Crystal; Space group; Functional; Magnetic moment [μB/atom]
Mg2SiO3(OH)2; P31m, #157; r²SCAN+rVV10; 0.00
Zr3VIn2C2; P3m1, #156; r²SCAN; 0.00
BaW3O9; Pmma, #51; r²SCAN+U; 0.00
SnMoO4; I41md, #109; revTPSS; 0.33
Mg2MnO2(BO3); Pbam; r²SCAN+U; 0.00
zinc-blende ruthenium nitride; -; r²SCAN; 0.00
Mg3Nb4CrC8; R-3m, #166; GGA-PBEsol; 0.00
GaTiSe3; Pnma, #62; r²SCAN+rVV10; 0.00
CsNiPdF5; Imma, #74; r²SCAN+U; 0.00
LiMn3Se2S4; P-3m1, #164; r²SCAN+rVV10; 1.00
NaPbMgInSe4; P2/m; r²SCAN; 0.00
CdAl2GeP4; I-4, #82; r²SCAN; 0.00